Computed values

[HSE06 with spin–orbit coupling] BaAu2SnS4 in C2221, #20: intrinsic S at 900 K = -19 uV/K
[PBEsol] LaInS2 in R3m, #160: cell volume per atom = 27.7 Å3/atom
[r2SCAN] MoMnGaN in P-3m1, #164 (remark: metallic, and in good metals electrons carry most of the heat): ratio of bulk to shear moduli (K/G) = 2.33, v_l = 5.61 km/s, transverse sound velocity = 2.93 km/s, mean sound velocity v_m = 3.28 km/s, Debye temperature θ_D = 424 K, minimum lattice thermal conductivity = 1.2 W/m-K
[r2SCAN with HSE06 band edges] NbS on 4H-SiC(000-1) (remark: this method failed its lab check): Schottky barrier height for electrons = 1.64 eV, Schottky barrier height for holes = 1.50 eV
[r2SCAN+rVV10 with HSE06 band edges] Pbcm TlF(001) on a Pnnm OsP2(001) substrate: E_v(film) - E_v(substrate) = -1.73 eV, E_c(film) - E_c(substrate) = 0.39 eV
[r2SCAN+rVV10] La4Te3S in Cmmm: minimum La–S interatomic distance = 2.94 angstrom, minimum La–Te interatomic distance = 3.17 angstrom
[HSE06] Pb3Gd8O8 in C2/m, #12: calculated band-gap energy = 0.00 eV
[r2SCAN] Cu3Te2S in Cmcm: bare Drude plasma energy = 3.05 eV, minimum principal-axis bare plasma energy ħω_p,min = 1.68 eV, lowest volume plasmon energy E_p = 16.59 eV, α_s (opaque sample) = 59 %, hyperbolic window width = 0.46 eV
[r2SCAN] Y5HfAs6 in C2/m, #12: formation energy = -1.70 eV atom⁻¹
[vdW-DF3-opt2] IrSnSe4 in C2/m, #12, +0.8% (100) biaxial strain: density of states within about 0.2 eV of the Fermi energy = 0.665 states/eV per atom
[r2SCAN] Ca6In2N in Fm-3m (remark: elastically unstable): elastic tensor component C11 = 30.9 GPa, elastic tensor component C12 = 36.6 GPa, elastic tensor component C44 = 33.0 GPa
[r2SCAN] Mg3In2S6 in R3, #146: ρ = 3.01 g/cm3, E_hull (compound itself excluded from the hull) = 55 meV/atom, cohesive energy E_c = 3.73 eV atom⁻¹